Computed values

formula  symmetry  theory  remark  result
NbCu  P2/m  DFT-r2SCAN  -  volume of the unit cell 88.81 Å³; number of formula units Z 3; volume per atom 14.80 Å³
Lu3Zr2N4  P-3m1  DFT-PBEsol  -  volume of the unit cell (Z = 1) 125.7 Å³
RuCuBi2O6  R3  DFT-HSE06  not the ground state; doubtful  volume of the unit cell (hexagonal axes) 407.9 Å³; number of atoms in the cell 30
Sr2NiCuAs2  P-6m2  HISS  -  volume of the unit cell (6 atoms) 131.2 Å³
InScO3  R3c  PET-MAD-S 1.6 (machine-learned potential)  -  volume of the unit cell (hexagonal axes, 30 atoms) 366.6 Å³
SnW3S7Te  P3m1  rVV10  -  volume of the unit cell 246.7 Å³; number of atoms in the cell 12
W3RuN4  P-3m1  PET-MAD-S 1.6 (machine-learned potential)  -  volume of the unit cell (8 atoms) 80.65 Å³; volume per atom 10.08 Å³
Ta4W  I4/m  GAM  -  volume of the unit cell (10 atoms) 177.8 Å³
Mg2Zn2SnSiO8  Imm2  r²SCAN+D3(BJ)-ATM  -  volume of the unit cell 292.2 Å³; number of formula units Z 2
Co2TiSi  P63/mmc  DFT-r2SCAN  -  volume of the unit cell (Z = 2) 99.04 Å³
ferroelectric KH2AsO4  -  DFT-r2SCAN  -  volume of the unit cell (Z = 8) 835.2 Å³
GaAlNAs  R3m  r²SCAN+rVV10  -  volume of the unit cell (hexagonal axes, 12 atoms) 200.5 Å³
Zr2Ti2C3N  R-3m  SevenNet-l3i5 (machine-learned potential)  -  volume of the unit cell (hexagonal axes, Z = 3) 277.1 Å³
Co3Al  Fm-3m  optPBE-vdW  -  volume of the unit cell (16 atoms) 183.1 Å³
TiV2O6  P42/m  r²SCAN+U  -  volume of the unit cell (36 atoms) 364.0 Å³
Zn2(CO3)(OH)2  P21/c  DFT-r2SCAN  -  volume of the unit cell (Z = 4) 357.2 Å³; volume per atom 8.930 Å³
HfSi2GeO8  Cmm2  PET-OMAD-S (machine-learned potential)  -  volume of the unit cell 224.4 Å³; number of atoms in the cell 24; volume per atom 9.348 Å³
alpha-ZrNCl  Pmmn  r²SCAN+rVV10  -  volume of the unit cell (Z = 2) 117.9 Å³
PbTiO3  R3m  DFT-PBEsol  -  volume of the unit cell (hexagonal axes) 184.2 Å³; number of formula units Z 3
Pt2GeSi  P21/m  DFT-PBE  -  volume of the unit cell 129.2 Å³; number of formula units Z 2
Zn2MoO4(SeO3)  P21  DFT-r2SCAN  -  volume of the unit cell (22 atoms) 306.0 Å³
TiNiSi2  P4/mmm  AM05  -  volume of the unit cell 49.48 Å³; number of formula units Z 1
CaLaGaSn  Amm2  SG4  -  volume of the unit cell (Z = 2) 227.4 Å³; volume per atom 28.43 Å³
Nb4CN3  Pm-3m  SCAN  -  volume of the unit cell (Z = 1) 88.60 Å³
V5Cu  Cmmm  SOGGA11  -  volume of the unit cell 168.6 Å³; number of atoms in the cell 12
MnICl  C2/m  r²SCAN+U  -  volume of the unit cell 363.0 Å³; number of atoms in the cell 12; volume per atom 30.25 Å³
Cs3Ag4C16Cl7  Pm  r²SCAN+rVV10  -  volume of the unit cell (Z = 1) 536.7 Å³
Ti3PtSi4  Pm  MACE-MPA-0 (machine-learned potential)  -  volume of the unit cell 117.0 Å³; number of formula units Z 1
Zr2MnRh  Cmmm  DFT-PBEsol  -  volume of the unit cell (Z = 4) 261.5 Å³
CsAgO2  Cmcm  DFT-PBEsol  -  volume of the unit cell (16 atoms) 377.8 Å³
RbBiO2  R-3m  MACE-MPA-0 (machine-learned potential)  -  volume of the unit cell (hexagonal axes, Z = 3) 231.6 Å³
CdZn4SeTe4  R3m  DFT-PBEsol  -  volume of the unit cell (hexagonal axes) 838.2 Å³; number of formula units Z 3